Q: What does DFT (LDA) give for L21 TaRu2Al?
A: The DOS near E_F (about ±0.2 eV) is 0.043 states/eV per atom.

Task: estimate the DFT (r2SCAN) result for CuMnCrS4 [Imma].
Answer: V/N 17 Å^3/atom

Task: estimate the DFT (r2SCAN) result for Sr7Zr(BO3)6 [R-3].
Answer: frequency of the strongest IR mode 1150 cm⁻¹, intensity of the strongest infrared line 6712 km/mol, summed IR intensity ΣI_IR 25392 km/mol and ω_LO,max 1393 cm⁻¹

Q: What does DFT (r2SCAN) give for SrLa2Pd4Ge4 [Immm]?
A: The partial DOS of Sr 4d states at E_F per eV and Sr atom is 0.35, the partial DOS of La 5d states at E_F per eV and La atom is 0.88, the partial DOS of La 4f states at E_F per eV and La atom is 0.11, the partial DOS of Pd 4d states at E_F per eV and Pd atom is 0.35, the partial DOS of Ge 4s states at E_F per eV and Ge atom is 0.028 and the partial DOS of Ge 4p states at E_F per eV and Ge atom is 0.68.